{"compound": "Al4Ga2PtLa", "space_group": "P4/mmm", "method": "DFT-r2SCAN", "La 5d orbital occupancy per atom": 2.2, "La 5d-band center vs. EF (occupied states) [eV]": -2.67, "La 4f orbital occupancy per atom": 0.2, "La 4f-band center vs. EF (occupied states) [eV]": -1.47, "Pt 5d orbital occupancy per atom": 9.0, "Pt 5d-band center vs. EF (occupied states) [eV]": -4.76}
{"compound": "zinc tantalate", "space_group": "P321", "experiment": "ZnTa2O6 (Pbcn): static permittivity 38 (ceramic, microwave frequency)", "method": "DFT-r2SCAN", "ε(0)": 40}
{"compound": "rutile RuO2(100) grown on perovskite YScO3(100)", "method": "r²SCAN+rVV10", "remark": "this method failed a lab check: work of separation", "W_sep [J m⁻²]": 2.41}
{"compound": "KCsGeSeS2", "space_group": "C2/m", "method": "DFT-HSE06", "theoretical smallest direct gap [eV]": 3.14, "theoretical band-gap energy (incl. SOC) [eV]": 2.92}
{"compound": "single-layer TiS3 supported on Ni(110)", "method": "r²SCAN+rVV10", "remark": "the sheet didn't stay whole", "unrelaxed interfacial cleavage energy [J m⁻²]": 2.796, "vertical distance between the monolayer and the surface [Å]": 1.776, "contact work function [eV]": 4.326, "vacuum level (VL) shift due to the added sheet [eV]": 0.707}
{"compound": "RhIr2V", "space_group": "P4/mmm", "method": "PBEsol+DMFT", "largest local d moment surviving at long times in the paramagnet [Bohr magnetons]": 0.131, "max. instantaneous d moment [Bohr magnetons]": 1.822, "QP mass enhancement": 1.113}
{"compound": "Sr2MgCu6Zn", "space_group": "C2/m", "method": "DFT-r2SCAN", "ε″ (interband, 0.5 eV)": 95, "ε″ (interband, 0.75 eV)": 49, "ε″ (interband, 1 eV)": 34, "ε″ (interband, 1.25 eV)": 25, "ε″ (interband, 1.5 eV)": 21, "ε″ (interband, 2 eV)": 11}
{"compound": "ZrCuNaTeSe2", "space_group": "Cmcm", "method": "DFT-r2SCAN", "σ_abs/V for a small spherical nanoparticle in water at λ = 400–700 nm [μm²/μm³]": 15, "σ_abs/V for a small spherical nanoparticle in water at λ = 700–1350 nm [μm²/μm³]": 1.5}
{"compound": "PbCd3S4", "space_group": "Cm", "system": "on the lattice of PbCd3Se4", "method": "DFT-HSE06", "average nearest-neighbour interatomic distance [Å]": 2.621, "average distance from the S site to its first coordination shell [Å]": 2.689}
{"compound": "PdZr2Sb3", "space_group": "P-4m2", "method": "DFT-r2SCAN", "Zr 4d partial density of states at the Fermi level per eV per Zr atom": 0.64, "Pd 4d partial density of states at the Fermi level per eV per Pd atom": 0.28, "Sb 5s partial density of states at the Fermi level per eV per Sb atom": 0.012, "Sb 5p partial density of states at the Fermi level per eV per Sb atom": 0.30}
{"compound": "Ag3Zn2Ga", "space_group": "Cmcm", "method": "DFT-r2SCAN", "formation energy [eV/atom]": 0.1}
{"compound": "C6H16Cl4N4Pt", "space_group": "P21/c", "method": "r²SCAN+rVV10", "mean atoms-in-molecules (AIM) basin volume for N [Å3]": 15.5, "mean atoms-in-molecules (AIM) basin volume for H [Å3]": 5.2, "mean atoms-in-molecules (AIM) basin volume for Pt [Å3]": 13.7, "mean atoms-in-molecules (AIM) basin volume for C [Å3]": 8.0, "mean atoms-in-molecules (AIM) basin volume for Cl [Å3]": 29.9}
{"compound": "Mg2OSe", "space_group": "Pmmn", "method": "DFT-r2SCAN", "E above hull [meV/atom]": 71, "atomisation energy per atom [eV/atom]": 4.35, "theoretical density [g/cm³]": 3.95}
{"compound": "TiHfN2S", "space_group": "I4mm", "system": "(001) plane strained biaxially by +1%, remaining dimensions unchanged", "method": "DFT (LDA)", "lowest q = 0 optical phonon frequency ν_opt (minus sign if imaginary) [1/cm]": 73.19}
{"compound": "RuKH2Cl8", "space_group": "P-1", "method": "r²SCAN+rVV10", "mean atomic spin moment of ruthenium including its induced spin density [Bohr magnetons]": 3}
{"compound": "strontium yttrium oxide", "space_group": "Fd-3m", "system": "fluorine at the oxygen position (F_O)", "method": "r²SCAN with HSE06 band edges", "remark": "further charges may be stable", "(1+/1-) transition level above the valence band [eV]": 5.08, "(1+/1-) transition level below the conduction band [eV]": 0.19}